First-principles data

With DFT (PBE), we obtain for Li3MnF5 (Cmc21) a cell volume V of 414.7 Å³ and a number of formula units Z of 4.

Calculations on ordered AgSe0.25S0.75 (Pm) with PET-OMat-S (machine-learned potential) yield a cell volume V (8 atoms) of 166.7 Å³.

With DFT (r2SCAN), we obtain for Ba4IrAg (C2/c) a cell volume V of 1031 Å³ and a number of formula units Z of 4.

Calculations on HfSi2O6 (C222) with DFT (PBE) yield a cell volume V (Z = 2) of 310.1 Å³ and a volume per atom of 17.23 Å³.

With DFT (r2SCAN), we obtain for YCo2Ga5 (Immm) a cell volume V (16 atoms) of 255.5 Å³.

Calculations on Pd2AgCu3 (P4/mmm) with DFT (r2SCAN) yield a cell volume V (6 atoms) of 81.46 Å³.

With HSE03, we obtain for HfWIn4 (F-43m) a cell volume V of 502.4 Å³, a number of formula units Z of 4 and a volume per atom of 20.93 Å³.

Calculations on VMoSe3Te (P3m1) with rVV10 yield a cell volume V (Z = 1) of 134.3 Å³ and a volume per atom of 22.39 Å³.

With DFT (r2SCAN), we obtain for CaCuGa3 (F222) a cell volume V of 365.4 Å³, a number of atoms in the cell of 20 and a volume per atom of 18.27 Å³.

Calculations on Zn3SSeTe (Cm) with SevenNet-0 (machine-learned potential) yield a cell volume V (12 atoms) of 291.7 Å³.

With HSE06+D3, we obtain for MnO3Cl (Cmc21) a cell volume V of 354.2 Å³ and a number of atoms in the cell of 20.

Calculations on SrNi2Si (Pmmn) with DFT (r2SCAN) yield a cell volume V of 146.8 Å³ and a number of atoms in the cell of 8.

Calculations on AuCu3-type PuAl3 with MACE-MPA-0 (machine-learned potential) yield a cell volume V (Z = 1) of 77.94 Å³.

With DFT (r2SCAN), we obtain for Li15Au4 (I-43d) a cell volume V (Z = 4) of 1246 Å³.

With MACE-MPA-0 (machine-learned potential), we obtain for Au2InSn (P-6m2) a cell volume V of 94.16 Å³, a number of formula units Z of 1 and a volume per atom of 23.54 Å³.

With DFT (PBE), we obtain for Er3CrRh2 (Fd-3m) a cell volume V of 1970 Å³, a number of formula units Z of 16 and a volume per atom of 20.52 Å³.

With DFT (PBEsol), we obtain for SrCa2F6 (I4/mmm) a cell volume V (Z = 2) of 255.3 Å³.

With hybrid DFT (HSE06), we obtain for Nb3MoRu2 (Cmmm) a cell volume V of 189.7 Å³ and a number of atoms in the cell of 12.

Calculations on BiSb3Se2Te4 (Cm) with MACE-MPA-0 (machine-learned potential) yield a cell volume V of 672.2 Å³, a number of formula units Z of 2 and a volume per atom of 33.61 Å³.

With DFT (PBEsol), we obtain for MnFe5Ni2 (P42/mmc) a cell volume V of 174.9 Å³ and a number of formula units Z of 2.

With r2SCAN+rVV10, we obtain for V2Mo3O14 (C2) a cell volume V (Z = 2) of 532.8 Å³.

Calculations on BaY2Mg2C3 (P-1) with DFT (r2SCAN) yield a cell volume V (Z = 10) of 1852 Å³ and a volume per atom of 23.15 Å³.

Calculations on TlIn5Hf2(BO3)8 (R-3) with DFT (r2SCAN) yield a cell volume V (hexagonal axes) of 1357 Å³, a number of atoms in the cell of 120 and a volume per atom of 11.31 Å³.

Calculations on Zr3PO (R-3) with SevenNet-0 (machine-learned potential) yield a cell volume V (hexagonal axes, Z = 6) of 503.8 Å³.